DFT results

1. Sc<sub>3</sub>Ni<sub>3</sub>Ga [Cmcm, orthorhombic]: DFT-r2SCAN width of hyperbolic range 0.00 eV, mean interband ε2 from 800 to 2500 nm 42
2. La8In2Bi [C2/m]: DFT-r2SCAN unscreened plasma energy of free electrons 2.08 eV, least unscreened plasma energy over polarisations 1.89 eV, lowest plasmon 10.09 eV, plasmonic quality −ε1/ε2 at 633 nm 0.42, sunlight absorbed by an opaque piece 36 %, daylight through a 10 nm film 24 %
3. Ca4Al6O12S [I-43m]: DFT-r2SCAN density 2.47 g/cm³, energy above competing phases 11 meV/atom, cohesive energy 6.15 eV/atom
4. Ca2ScCrO6 [P21/c]: r2SCAN+U other spins edge below the valence band top 0.68 eV, other spins edge above the conduction band bottom 1.05 eV
5. LaNiGa<sub>2</sub>Al<sub>4</sub> [P4/mmm, tetragonal]: DFT-r2SCAN elastic constant (C11) 195 GPa, elastic constant (C12) 36.6 GPa, elastic constant (C13) 57.3 GPa, elastic constant (C33) 177 GPa, elastic constant (C44) 73.6 GPa, elastic constant (C66) 65.1 GPa
6. Ba3Pd4As4 [Pmmm]: DFT-r2SCAN formation energy -0.98 eV/atom
7. NbTiWSi<sub>6</sub> [P2, monoclinic]: SCAN (remark: doubtful: it includes the strain energy of another functional's geometry) formation energy -0.42 eV/atom
8. ScMnCu<sub>4</sub>Ga<sub>2</sub> [P4/mmm, tetragonal]: DFT-r2SCAN width of hyperbolic range 0.00 eV, mean interband ε2 from 800 to 2500 nm 26
9. FrTa(AsO<sub>4</sub>)<sub>2</sub> [C2/m, monoclinic]: r2SCAN + SOC r2SCAN gap with the coupling 3.67 eV
10. CeMgCu<sub>2</sub> [P6<sub>3</sub>/mmc, hexagonal]: DFT-r2SCAN mean Bader basin volume (Ce) 22.6 Å³, mean Bader basin volume (Mg) 8.4 Å³, mean Bader basin volume (Cu) 24.0 Å³
11. K2UO3S [Immm]: DFT-r2SCAN electron mass (along a) 16 m_e, electron mass (along b) 31 m_e
12. BaSb<sub>2</sub>Te<sub>4</sub> [Pnma, orthorhombic]: HSEsol calculated band gap 0.76 eV
13. Ba<sub>2</sub>LuO<sub>4</sub> [I4/mmm, tetragonal], (101) surface, a half layer of O termination above Ba: DFT-r2SCAN surface energy 0.81 J/m2
14. CsBr<sub>3</sub> (cesium tribromide) [Pnma, orthorhombic], conduction electrons: HSE06 + SOC (remark: The electrons are so heavy that they may hop rather than move in bands, which the calculation assumes) highest power factor over relaxation time (300 K) 6.2 ×10¹⁰ W/(m K² s), highest power factor over relaxation time (600 K) 5.3 ×10¹⁰ W/(m K² s), highest power factor over relaxation time (900 K) 4.1 ×10¹⁰ W/(m K² s)
15. Mg2CdTe3 [Cc]: r2SCAN+rVV10 bulk modulus 40 GPa
16. C6H6NO5P [Fdd2]: r2SCAN+rVV10 shifted to the HSE06 gap refractive index at 589 nm (along a) 1.69, refractive index at 589 nm (along b) 1.85, refractive index at 589 nm (along c) 1.73
17. Sb<sub>2</sub>Ga<sub>2</sub>PAs<sub>3</sub> [Pmm2, orthorhombic]: DFT-r2SCAN lowest optical phonon at the zone centre (negative if imaginary) -78.72 cm⁻¹
18. Ca6AsP2Cl3 [C2/m]: DFT-HSE06 calculated band gap 2.16 eV
19. Na<sub>2</sub>Mn(AsO<sub>4</sub>)(CO<sub>3</sub>) [P2<sub>1</sub>/m, monoclinic]: r2SCAN+U mean spins with what they induce (Mn) 4 μB
20. Y<sub>2</sub>ScMgC [P4/mmm, tetragonal]: DFT-r2SCAN calculated band gap 0.00 eV
21. Sr<sub>2</sub>AgZn<sub>4</sub>Ga<sub>3</sub> [P-4m2, tetragonal]: DFT-r2SCAN (remark: metallic, and in good metals electrons carry most of the heat) bulk over shear modulus 2.16, longitudinal sound speed 3.97 km/s, transverse sound speed 2.13 km/s, mean sound speed 2.38 km/s, Debye temperature 258 K, minimum lattice thermal conductivity 0.61 W/(m K)
22. CdTe–CdMgTe (Cd content 50%) heterointerface on CdTe(110): HSE06 + SOC electron barrier from the first layer into the second 0.447 eV, hole barrier from the first layer into the second 0.324 eV, calculated first layer's gap 1.266 eV, calculated second layer's gap 2.038 eV
23. In<sub>2</sub>PaNbO<sub>8</sub> [Cmmm, orthorhombic]: DFT-HSE06 calculated band gap 4.20 eV
24. Sc<sub>3</sub>HfO<sub>4</sub> [Cmmm, orthorhombic], (120) surface: DFT-r2SCAN surface energy 0.81 J/m2